DFT results

- Ba$_{3}$Y$_{2}$Cu$_{2}$PtO$_{10}$(11-1) surface (No. 12), O termination above BaCu, from the bulk band edges: r2SCAN surface electron affinity 2.66 eV
- Sb3AlN3P (P3m1), on the lattice of In3AlN3P: HSE12 calculated electronic band gap 0.00 eV
- SiB$_{6}$ (No. 221): revTPSS E$_{f}$ 0.45 eV atom⁻¹ [experimental value: SiB6 (phase not stated): formation enthalpy = -122 kJ/mol]
- ordered Pb$_{2}$PI$_{0.5}$Br$_{0.5}$ (No. 10), lattice fixed to that of Ba$_{4}$P$_{2}$IBr: PET-MAD-S 1.6 (machine-learned potential) lowest optical phonon frequency at Γ (imaginary shown as negative) -62.65 cm⁻¹
- Zn$_{2}$In$_{2}$O$_{5}$ (No. 160): HSE06 calculated minimum direct band gap 2.46 eV, bandgap calculated with spin–orbit coupling (SOC) 2.44 eV [experimental value: Zn2In2O5 (phase not stated): band gap = 2.9 eV (3.6e+20 carriers per cm³)]
- double perovskite Ca$_{2}$MgWO$_{6}$, electron transport: r²SCAN with spin–orbit coupling S (300 K, doping 1e+18 cm⁻³) -591 uV/K, S (300 K, doping 1e+19 cm⁻³) -395 uV/K, S (300 K, doping 1e+20 cm⁻³) -216 uV/K, S (300 K, doping 1e+21 cm⁻³) -118 uV/K
- RbAgS (No. 194): WC (remark: doubtful: it includes the strain energy of another functional's geometry) E$_{f}$ -0.65 eV atom⁻¹
- RbIn$_{2}$NpCl$_{6}$ (No. 146): r²SCAN+U hull distance 60 meV/atom, crystallographic density D$_{x}$ 3.57 g/cm³
- CoGaAl (No. 62): r2SCAN Co 3d partial density of states at the Fermi level per eV per Co atom 0.78, Ga 4s partial density of states at the Fermi level per eV per Ga atom 0.029, Ga 4p partial density of states at the Fermi level per eV per Ga atom 0.23, Al 3p partial density of states at the Fermi level per eV per Al atom 0.19
- Na$_{3}$ScGe$_{2}$Se$_{6}$ (No. 163): r²SCAN+rVV10 B$_{0}$ 36 GPa
- Zr$_{2}$GaP (No. 63): r2SCAN C$_{11}$ 198 GPa, C$_{12}$ 56.9 GPa, C$_{13}$ 122 GPa, C$_{22}$ 296 GPa, C$_{23}$ 50.2 GPa, C$_{33}$ 206 GPa
- GaPSe$_{4}$ (No. 82): r²SCAN+rVV10 average phonon frequency of the Ga atoms 173 cm⁻¹, average phonon frequency of the P atoms 371 cm⁻¹, average phonon frequency of the Se atoms 141 cm⁻¹
- CrIr$_{7}$ (No. 225), under biaxial strain of +3% in the (111) plane: PET-OMat-S (machine-learned potential) E(ε) − E(0) 51.03 meV/atom, average in-plane stress (tensile positive) 17.84 GPa
- ZnNiP4O12 (C2/c), at 300 K: r²SCAN+U median group velocity v$_{g}$ of the heat carriers 3.1 km s⁻¹
- LaPdCd (P-62m): r2SCAN average volume of lanthanum atoms by Bader partitioning 23.1 Å3, average volume of palladium atoms by Bader partitioning 25.2 Å3, average volume of cadmium atoms by Bader partitioning 23.4 Å3
- SrY$_{2}$O$_{4}$ (No. 227): MACE-MPA-0 (machine-learned potential) B$_{0}$ 105 GPa
- Cu$_{2}$NiO$_{3}$ (No. 59): r²SCAN+U electron density-of-states effective mass 6.8 m_e, N$_{C}$ (300 K) 4.4e+20 per cm³, spacing of the two lowest conduction bands in the spin channel of the CBM 0.00 eV, effective mass of a hole (m*$_{h}$) 2.1 m_e, hole DOS effective mass 7.0 m_e, N$_{v}$ at 300 K 4.6e+20 per cm³
- Y$_{2}$Co$_{5}$Ni$_{12}$ (No. 166): r2SCAN distance between nearest cobalt atoms 2.35 angstrom, Co–Ni nearest-neighbor distance 2.35 angstrom, Y–Ni nearest-neighbor distance 2.94 angstrom
- Pt5AuZn4 (P4/mmm): r2SCAN ρ × λ (worst axis) 11.1 ×10⁻¹⁶ Ω m²
- LaOsGe$_{3}$ (No. 107): r2SCAN crystallographic density D$_{x}$ 9.01 g/cm³, E$_{hull}$ (compound itself excluded from the hull) -61 meV/atom, cohesive energy E$_{c}$ 5.30 eV atom⁻¹, density of states at the Fermi energy 0.38 per eV per atom
- Ca3Fe2O5Br2 (I4/mmm), -4.5% biaxial strain in the (001) plane: HSE06+D3(BJ) (remark: doubtful: the k-mesh, or the interpolation on it, may be too coarse) magnetization M 0.81 μB/atom
- V$_{3}$Mo$_{4}$ (No. 148): r2SCAN atomic volume 14.5 A^3/atom
- In$_{0.125}$Al$_{0.8125}$Ga$_{0.0625}$N–GaN heterointerface, strained to GaN (0001): HSE06 with spin–orbit coupling (remark: this method failed a lab check: barrier for holes) VBO (In$_{0.125}$Al$_{0.8125}$Ga$_{0.0625}$N − GaN) -0.428 eV
- AlB2-type VB$_{2}$ (No. 191), $\mathrm{Na_{V}}$ center, 1 in every 8 substituted: WC (remark: doubtful: it includes the strain energy of another functional's geometry) energy of substitution 3.75 eV